Calculated properties

According to a learned potential, on slabs that it relaxed and DFT didn't, La3B2N4 (Immm) has a ⟨γ⟩_Wulff (MLIP-relaxed slabs, not DFT-relaxed) of 1.47 J/m², a surface area share of the dominant form in the equilibrium morphology (slabs relaxed by ML potential, not DFT) of 37 %, a flatness of the Wulff construction from slabs optimized with a machine-learned interatomic potential and not with DFT of 1.09, an equilibrium morphology elongation (slabs optimised with an ML potential, not with DFT) of 1.19 and a Wulff shape sphericity (MLIP-relaxed slabs, no DFT relaxation) of 0.94.